{"formula": "CaAuAg", "sg": "No. 74", "xc": "r2SCAN", "cell volume V (Z = 4) [Å³]": 258.3}
{"formula": "In5GaAs6", "sg": "No. 115", "xc": "PET-MAD-S 1.6+D3(BJ) (machine-learned potential)", "cell volume V (Z = 1) [Å³]": 324.5, "volume per atom [Å³]": 27.04}
{"formula": "Cd5ZnS4Te2", "sg": "No. 8", "xc": "PET-MAD-S 1.6+D3(BJ) (machine-learned potential)", "cell volume V (Z = 2) [Å³]": 644.6, "volume per atom [Å³]": 26.86}
{"formula": "wurtzite ZnO", "sg": "P63mc", "xc": "PBEsol", "cell volume V (4 atoms) [Å³]": 47.44}
{"formula": "NbSn2", "sg": "Fddd", "xc": "r2SCAN", "cell volume V (48 atoms) [Å³]": 1081, "volume per atom [Å³]": 22.52}
{"formula": "Cs2SrSnGeSe4", "sg": "No. 8", "xc": "SevenNet-0 (machine-learned potential)", "cell volume V [Å³]": 644.1, "number of atoms in the cell": 18}
{"formula": "RbIrNbO6", "sg": "No. 3", "xc": "r2SCAN", "cell volume V [Å³]": 550.4, "number of atoms in the cell": 36}
{"formula": "HgSbP", "sg": "P3m1", "xc": "rVV10", "cell volume V (Z = 1) [Å³]": 87.55}